Crystal	Space group	Case	Functional	Calculated bandgap energy [eV]	experimental value
ZnAs2F12	P-1	at 4.5 GPa	rev-vdW-DF2	3.82	-
ordered Ga0.6Al0.4As0.6P0.4	Cm	+0.75% shear strain between [001] and [010]	hybrid DFT (HSE06)	2.06	-
cinnabar-type HgSe	-	-	r2SCAN+rVV10	1.03	HgSe (F-43m): band gap 0.0 eV (zero-gap material)
SnGe6Se3Te4	R3m	-	DFT (r2SCAN)	0.28	-
SrP6N12H4	Fmm2	-	hybrid DFT (HSE06)	6.02	-
Mg2VNi9	P4/mmm	-	DFT (r2SCAN)	0.00	-
YInCl6	C2/m	-	r2SCAN+D3(BJ)	4.33	-
Hg2MoO4	P2/c	-	hybrid DFT (HSE06)	2.99	-
ZnTiMoO6	P3	-	r2SCANh	3.85	-
LaY15O24	C2	-	hybrid DFT (HSE06)	5.52	-
C8H20BiCuI5N	P-1	-	hybrid DFT (HSE06)	3.02	-
Ge7STe6	R-3m	on the lattice of Sn7STe6	optB88-vdW	0.75	-
RbNaHg2Br6	R-3	-	hybrid DFT (HSE06)	3.24	-
Sr4Ti3MoO12	C2/m	-	r2SCAN+U	0.85	-
LaZrPd6	P4/mmm	+1.5% uniaxial strain along [100]	WC	0.00	-
BaAu3Si	I4mm	-	hybrid DFT (HSE06)	0.00	-